Simulation summary

EV93 run on HgI3 [C2] finished: one-third of the trace of the high-frequency dielectric tensor = 5.464, mean long-wavelength refractive index = 2.338
r2SCAN meta-GGA run on strontium calcium selenide (SrCa2Se3) [Immm] finished: one-third of the trace of the high-frequency dielectric tensor = 4.949, mean long-wavelength refractive index = 2.225
GGA-PBEsol run on Al2SbAs [P-421m], superlattice with a 2 + 2 repeat (remark: doubtful) finished: one-third of the trace of the high-frequency dielectric tensor = 10.55, mean long-wavelength refractive index = 3.248
DFT-LDA run on indium aluminum molybdenum oxide (InAlMo2O8) [P-3m1] finished: one-third of the trace of the high-frequency dielectric tensor = 3.643, mean long-wavelength refractive index = 1.909, refractive index difference ne − no = -0.088
GGA-PBEsol run on Na3SbS2Se2 [Fmm2] (remark: doubtful) finished: one-third of the trace of the high-frequency dielectric tensor = 5.642, mean long-wavelength refractive index = 2.375
GGA-PBEsol run on Ca2Y2AgAuTe6 [Amm2], +1% biaxial strain in the (001) plane (remark: doubtful) finished: one-third of the trace of the high-frequency dielectric tensor = 11.22, mean long-wavelength refractive index = 3.349
GGA-PBEsol run on monoclinic Cu2SiS3, +3% biaxial strain in (001), no Poisson relaxation (remark: doubtful) finished: one-third of the trace of the high-frequency dielectric tensor = 9.388, mean long-wavelength refractive index = 3.064
GGA-PBEsol run on rubidium tantalum fluoride (RbTaF6) [Fm-3m], +1% uniaxial deformation along [111] finished: one-third of the trace of the high-frequency dielectric tensor = 1.708, mean long-wavelength refractive index = 1.307, refractive index difference ne − no = 0.001
r2SCAN meta-GGA run on Mg2ZrS4 [C2/m] finished: one-third of the trace of the high-frequency dielectric tensor = 5.731, mean long-wavelength refractive index = 2.394
GGA-PBEsol run on KLi2SbS4 [I-42m] finished: one-third of the trace of the high-frequency dielectric tensor = 4.720, mean long-wavelength refractive index = 2.172, refractive index difference ne − no = -0.010
r2SCAN+D4 run on thallium lithium zinc oxide (TlLiZn3O4) [Cm] finished: one-third of the trace of the high-frequency dielectric tensor = 5.130, mean long-wavelength refractive index = 2.265
r2SCAN+D3(BJ) run on MgCd3S3Se [Cm] finished: one-third of the trace of the high-frequency dielectric tensor = 5.113, mean long-wavelength refractive index = 2.261